Tl<sub>2</sub>HgGeSe<sub>4</sub> (I-42m, #121) by r2SCAN+rVV10 shifted to the HSE06 gap => index of refraction at 589 nm for light polarized perpendicular to the c-axis 3.84, refractive index along the c axis at 589 nm 3.79
C8H12N2O3 (P21) by r2SCAN+rVV10 shifted to the HSE06 gap => RI at 589 nm (vibration direction 31° from a) 1.57, n (E ∥ b, λ = 589 nm) 1.66, principal refractive index at 589 nm (axis inclined 14° to c) 1.72
C<sub>8</sub>H<sub>12</sub>B<sub>2</sub>N<sub>4</sub>O<sub>5</sub> (P2<sub>1</sub>2<sub>1</sub>2, #18) by r2SCAN+rVV10 shifted to the HSE06 gap => refractive index at 589 nm for light polarized along a 1.80, n (E ∥ b, λ = 589 nm) 1.80, refractive index along the c axis at 589 nm 1.56
TlSrScBr<sub>6</sub> (P-31c, #163) by r2SCAN+rVV10 shifted to the HSE06 gap => index of refraction at 589 nm for light polarized perpendicular to the c-axis 1.95, refractive index along the c axis at 589 nm 1.93
Rb<sub>3</sub>(B<sub>12</sub>H<sub>12</sub>)I (R-3m, #166) by r2SCAN shifted to the HSE06 gap => index of refraction at 589 nm for light polarized perpendicular to the c-axis 1.80, refractive index along the c axis at 589 nm 1.79
Y<sub>2</sub>H<sub>2</sub>IBr<sub>3</sub> (P3m1, #156) by r2SCAN+rVV10 shifted to the HSE06 gap => index of refraction at 589 nm for light polarized perpendicular to the c-axis 2.25, refractive index along the c axis at 589 nm 2.17
Tl<sub>3</sub>SmY<sub>2</sub>Se<sub>6</sub> (C2/m, #12) by r2SCAN+rVV10 shifted to the HSE06 gap => refractive index at 589 nm for light polarized along a 2.94, n (E ∥ b, λ = 589 nm) 2.94, RI (λ = 589 nm, ⊥ ab plane) 3.06
CaBiO<sub>3</sub> (R3, #146) by r2SCAN shifted to the HSE06 gap => index of refraction at 589 nm for light polarized perpendicular to the c-axis 2.93, refractive index along the c axis at 589 nm 2.97
Li<sub>7</sub>SbO<sub>6</sub> (P1, #1) by r2SCAN shifted to the HSE06 gap => principal refractive index at 589 nm (axis inclined 55° to c) 1.72, refractive index at 589 nm for light polarized at 16° to b 1.73, RI at 589 nm (vibration direction 55° from a) 1.73
C<sub>15</sub>H<sub>13</sub>N<sub>3</sub>O<sub>2</sub>S (P-1, #2) by r2SCAN+rVV10 shifted to the HSE06 gap => RI at 589 nm (vibration direction 23° from a) 1.72, principal refractive index at 589 nm (axis inclined 30° to c) 2.01, refractive index at 589 nm for light polarized at 28° to b 2.75
Rb<sub>3</sub>Ho<sub>2</sub>TmTe<sub>6</sub> (C2/m, #12) by r2SCAN+rVV10 shifted to the HSE06 gap => RI (λ = 589 nm, ⊥ ab plane) 2.56, n (E ∥ b, λ = 589 nm) 2.81, refractive index at 589 nm for light polarized along a 2.81
CaMnInCl<sub>5</sub> (C2/c, #15) by r2SCAN+U+rVV10 shifted to the HSE06 gap => principal refractive index at 589 nm (axis inclined 17° to c) 1.82, RI at 589 nm (vibration direction 39° from a) 1.85, n (E ∥ b, λ = 589 nm) 1.86
C<sub>21</sub>H<sub>16</sub>N<sub>2</sub> (P-1, #2) by r2SCAN+rVV10 shifted to the HSE06 gap => RI at 589 nm (vibration direction 12° from a) 1.74, refractive index at 589 nm for light polarized at 39° to b 1.86, principal refractive index at 589 nm (axis inclined 31° to c) 1.95
CaPbMnBr<sub>6</sub> (P-31c, #163) by r2SCAN+U+rVV10 shifted to the HSE06 gap => index of refraction at 589 nm for light polarized perpendicular to the c-axis 2.08, refractive index along the c axis at 589 nm 2.06
CrUF<sub>6</sub> (C2/m, #12) by r2SCAN+U shifted to the HSE06 gap => refractive index along the c axis at 589 nm 1.54, n (E ∥ b, λ = 589 nm) 1.54, refractive index along a* (λ = 589 nm) 2.83
Sr<sub>3</sub>Mn<sub>2</sub>Cu<sub>2</sub>Sb<sub>4</sub> (P-3m1, #164) by r2SCAN+rVV10 shifted to the HSE06 gap => index of refraction at 589 nm for light polarized perpendicular to the c-axis 4.35, refractive index along the c axis at 589 nm 4.21
BaCa<sub>2</sub>PbCl<sub>8</sub> (P2/m, #10) by r2SCAN+rVV10 shifted to the HSE06 gap => principal refractive index at 589 nm (axis inclined 3° to c) 1.77, refractive index at 589 nm for light polarized almost perpendicular to the bc plane 1.80, n (E ∥ b, λ = 589 nm) 1.81
Ba<sub>3</sub>Ga<sub>2</sub>SnO<sub>8</sub> (P-3m1, #164) by r2SCAN shifted to the HSE06 gap => index of refraction at 589 nm for light polarized perpendicular to the c-axis 1.91, refractive index along the c axis at 589 nm 1.99
C<sub>9</sub>H<sub>14</sub>Br<sub>2</sub>O<sub>2</sub> (P-1, #2) by r2SCAN+rVV10 shifted to the HSE06 gap => principal refractive index at 589 nm (axis inclined 40° to c) 1.63, RI at 589 nm (vibration direction 37° from a) 1.70, refractive index at 589 nm for light polarized at 31° to b 1.71
BiI2Cl (C2/m) by r2SCAN shifted to the HSE06 gap+SOC => principal refractive index at 589 nm (axis inclined 43° to c) 2.75, n (E ∥ b, λ = 589 nm) 2.83, RI at 589 nm (vibration direction 24° from a) 3.54
Li2CeNdO2Te2 (P4mm) by r2SCAN shifted to the HSE06 gap => index of refraction at 589 nm for light polarized perpendicular to the c-axis 2.33, refractive index along the c axis at 589 nm 2.25
KTiIO6 (P312) by r2SCAN shifted to the HSE06 gap => index of refraction at 589 nm for light polarized perpendicular to the c-axis 1.94, refractive index along the c axis at 589 nm 1.78
SrSnSeS (Pmm2, #25) by r2SCAN+rVV10 shifted to the HSE06 gap => refractive index at 589 nm for light polarized along a 3.31, n (E ∥ b, λ = 589 nm) 4.47, refractive index along the c axis at 589 nm 3.07
CsLaCoCl6 (C2) by r2SCAN+U+rVV10 shifted to the HSE06 gap => refractive index along the c axis at 589 nm 1.66, refractive index at 589 nm for light polarized along a 1.69, n (E ∥ b, λ = 589 nm) 1.69